Simulation summary

At the PBEsol level, hexagonal silver aluminum disulfide (P6<sub>3</sub>/mmc, #194) shows a unit cell volume (Z = 2) of 154.1 Å³ and a volume per atom of 19.26 Å³. At the PET-OMat-S (machine-learned potential) level, half-Heusler TaFeSb (F-43m) shows a unit cell volume of 211.1 Å³, a number of atoms in the cell of 12 and a volume per atom of 17.59 Å³. At the HSE06 level, tetragonal SnCsICl<sub>2</sub> (P4/mbm, #127) shows a unit cell volume of 383.3 Å³, a number of formula units Z of 2 and a volume per atom of 38.33 Å³. At the r²SCAN level, monoclinic CASN (Cc, #9) shows a unit cell volume (24 atoms) of 276.5 Å³. According to PET-MAD-S 1.6+D3(BJ) (machine-learned potential), cubic BZO (Pm-3m, #221) has a unit cell volume of 73.59 Å³, a number of formula units Z of 1 and a volume per atom of 14.72 Å³. At the PET-OMat-S (machine-learned potential) level, Heusler SnFe<sub>2</sub>V (remark: not the ground state) shows a unit cell volume of 214.6 Å³, a number of formula units Z of 4 and a volume per atom of 13.41 Å³. According to r²SCAN, tetragonal Fe<sub>2</sub>ScP<sub>2</sub> (I4/mmm, #139) has a unit cell volume of 126.2 Å³ and a number of formula units Z of 2. According to LDA, hexagonal GaAgSSe (P-6m2, #187) has a unit cell volume (Z = 2) of 182.8 Å³ and a volume per atom of 22.85 Å³. At the r²SCAN level, orthorhombic Ru<sub>4</sub>AgIr<sub>2</sub> (Imm2, #44) shows a unit cell volume of 199.7 Å³ and a number of atoms in the cell of 14. According to r²SCAN, Sc2(SO3)3 (P63/m) has a unit cell volume (Z = 2) of 429.0 Å³. According to PET-OMat-S (machine-learned potential), cubic GaIrTaLi (F-43m, #216) has a unit cell volume of 233.0 Å³ and a number of formula units Z of 4. According to PET-MAD-S 1.6 (machine-learned potential), Pd4Cu3Ge (I4/mmm) has a unit cell volume of 215.9 Å³ and a number of formula units Z of 2.